Simulation summary

Ca2Pt2Sb (C2/c) by r2SCAN meta-GGA → volume of the conventional unit cell (20 atoms) 446.0 Å³, volume per atom 22.30 Å³
CuAu-type InGaAs2 by DFT (PBEsol) → volume of the conventional unit cell 101.5 Å³, number of formula units Z 1, volume per atom 25.38 Å³
Mg2SeTe (P3m1) by LAK → volume of the conventional unit cell (4 atoms) 121.7 Å³
Hf4SiC2P (P-6m2) by r2SCAN meta-GGA → volume of the conventional unit cell (Z = 1) 122.6 Å³, volume per atom 15.33 Å³
Zn2SSe (R3m) by PET-OMat-S (machine-learned potential) → volume of the conventional unit cell (hexagonal axes) 525.5 Å³, number of formula units Z 6
potarite (PdHg) (P4/mmm) by r2SCAN+rVV10 → volume of the conventional unit cell 34.34 Å³, number of atoms in the cell 2
Na3CoH6 (Pnma) by r2SCAN meta-GGA → volume of the conventional unit cell 421.6 Å³, number of formula units Z 4
hcp Hf (P63/mmc) by vdW-DF2 → volume of the conventional unit cell (2 atoms) 46.45 Å³
Al3InN4 (Pmmm) by MACE-MPA-0+D3(BJ) (machine-learned potential) → volume of the conventional unit cell 76.04 Å³, number of formula units Z 1
Tl2PbTeBr2 (I4/mmm) by r2SCAN meta-GGA → volume of the conventional unit cell 437.6 Å³, number of atoms in the cell 12, volume per atom 36.47 Å³
In4PAs3 (I-42m) by GFN1-xTB (tight binding) → volume of the conventional unit cell (32 atoms) 884.8 Å³, volume per atom 27.65 Å³
YSc2In2N5 (I4/mmm) by DFT (PBEsol) → volume of the conventional unit cell (20 atoms) 249.1 Å³
GeSi2O6 (C2) by r2SCAN meta-GGA → volume of the conventional unit cell 232.2 Å³, number of atoms in the cell 18, volume per atom 12.90 Å³
AgIn5 (Cmmm) by r2SCAN meta-GGA → volume of the conventional unit cell (Z = 2) 291.8 Å³, volume per atom 24.31 Å³
SrPd2Bi2 (P4/nmm) by DFT (PBE) → volume of the conventional unit cell 263.1 Å³, number of atoms in the cell 10, volume per atom 26.31 Å³
Rh (Fm-3m) by LAK → volume of the conventional unit cell (4 atoms) 58.13 Å³
Ga5AlP5As (P3m1) by PET-OMAD-S (machine-learned potential) → volume of the conventional unit cell 247.0 Å³, number of formula units Z 1
Cu3I2Cl (Imm2) by r2SCAN+rVV10 → volume of the conventional unit cell (12 atoms) 287.3 Å³
NbAg3 (P4/nmm) by r2SCAN+rVV10 → volume of the conventional unit cell (8 atoms) 138.1 Å³
Sc2Co3Ga (P63/mmc) by r2SCAN meta-GGA → volume of the conventional unit cell (12 atoms) 174.2 Å³
Mo2Pt2Se7Te (P3m1) by rev-vdW-DF2 → volume of the conventional unit cell (12 atoms) 262.0 Å³
KZn2Cd2As3 (R-3m) by SevenNet-l3i5 (machine-learned potential) → volume of the conventional unit cell (hexagonal axes) 610.8 Å³, number of formula units Z 3, volume per atom 25.45 Å³
LuIn2N3 (Immm) by MACE-MPA-0 (machine-learned potential) → volume of the conventional unit cell (12 atoms) 155.6 Å³
NaTaO2 (P63/mmc) by vdW-DF-C09 → volume of the conventional unit cell (Z = 2) 86.75 Å³